Simulation summary

1. TlCeCuSe3 in #63: r2SCAN+rVV10 conduction-band effective mass along a 14 m_0
2. CsNa2LaCl6 in #146: DFT (PBEsol) VRH shear modulus G 5.69 GPa, E_Hill 15.12 GPa, elastic stiffness c11 22.92 GPa, elastic stiffness c12 12.80 GPa, elastic stiffness c13 10.29 GPa, elastic stiffness c33 20.29 GPa